{"compound": "CaThN₂", "space_group": "I4₁/amd", "method": "HSE06 hybrid DFT", "volume of the unit cell [Å³]": 266.1, "number of atoms in the cell": 16}
{"compound": "ScNi2Sb", "space_group": "P63/mmc", "method": "r2SCAN meta-GGA", "volume of the unit cell [Å³]": 125.4, "number of atoms in the cell": 8}
{"compound": "HfZrO4", "space_group": "I41/a", "method": "r2SCAN meta-GGA", "volume of the unit cell (24 atoms) [Å³]": 267.0, "volume per atom [Å³]": 11.13}
{"compound": "InAlCl₆", "space_group": "C2", "method": "PET-MAD-S 1.6+D3(BJ) (machine-learned potential)", "volume of the unit cell [Å³]": 388.3, "number of atoms in the cell": 16}
{"compound": "FeNi₂", "space_group": "Cmcm", "method": "r2SCAN meta-GGA", "volume of the unit cell [Å³]": 131.9, "number of formula units Z": 4}
{"compound": "GdBiV₂O₈", "space_group": "I-4m2", "method": "r2SCAN meta-GGA", "volume of the unit cell (24 atoms) [Å³]": 337.0}
{"compound": "RuRh2Pt", "space_group": "I-4m2", "method": "r2SCAN+rVV10", "volume of the unit cell (Z = 2) [Å³]": 111.7}
{"compound": "CaUO3", "space_group": "Pnma", "method": "r2SCAN+rVV10", "volume of the unit cell (20 atoms) [Å³]": 295.0}